Computed values

Task: estimate the HSE06 result for orthorhombic Ru3RhAl4 (Cmmm).
Answer: theoretical energy band gap 0.00 eV

Task: estimate the DD-RSH-CAM result for triclinic Ga4Se3S5 (P1) ((001) plane strained biaxially by +2.4%).
Answer: theoretical energy band gap 2.17 eV

Q: What does PBEsol give for tetragonal Ta2VCu (P42/mmc)?
A: The theoretical energy band gap is 0.00 eV.

Task: estimate the r²SCAN result for orthorhombic ScMnNiRh (Pmmm).
Answer: theoretical energy band gap 0.00 eV